Calculated properties

Sc4Co4Ge7 (I4/mmm) | Meep, on r2SCAN | wire grid polarizer contrast ratio at 365 nm: 30.2 dB | wire grid polarizer transmission (365 nm): 65 %
ZnIrTe (F-43m) | Meep, on r2SCAN+rVV10 | wire grid polarizer contrast ratio at 365 nm: 16.0 dB | wire grid polarizer transmission (365 nm): 67 %